Simulation summary

InO5SrTa in #15
functional: r2SCAN
E_hull: 105 meV per atom
cohesion energy: 6.06 eV atom⁻¹
calculated density: 6.44 g/cm3
SOC-corrected formation energy: -2.761 eV atom⁻¹

orthorhombic NaClO4 in Cmcm
functional: r2SCAN
elastic constant C11: 53.6 GPa
elastic constant C12: 15.9 GPa
elastic constant C13: 4.3 GPa
elastic constant C22: 47.8 GPa
elastic constant C23: 14.6 GPa
elastic constant C33: 63.4 GPa

InNaTe2 in #140
functional: r²SCAN+rVV10
phonon cutoff frequency: 199 cm-1
mean phonon frequency: 96 cm-1
first-moment Debye temperature: 184 K
width of the largest phonon bandgap: 0 cm-1
ZPE: 17.8 meV per atom
heat capacity per unit mass at constant volume and 298 K: 0.248 J g⁻¹ K⁻¹

CrF6In2 in #2
functional: r²SCAN+U
square root of the per-axis mean-square displacement (MSD) of In at 298 K: 0.111 Å
square root of the per-axis mean-square displacement (MSD) of Cr at 298 K: 0.105 Å
square root of the per-axis mean-square displacement (MSD) of F at 298 K: 0.138 Å